Simulation summary

PET-OMAD-S (machine-learned potential) gives Li4Zn4P3N in P-43m a unit cell volume (Z = 1) of 166.6 Å³.

r2SCAN gives Cu2ZnSiTe4 in I-4 a unit cell volume (Z = 2) of 425.3 Å³.

PBEsol predicts that ZrCd3 in Pm-3m has a unit-cell volume of 81.96 Å³ and a number of formula units Z of 1.

PET-OMat-S (machine-learned potential) predicts that Mn2CuCd in F-43m has a volume of the conventional unit cell (16 atoms) of 245.1 Å³.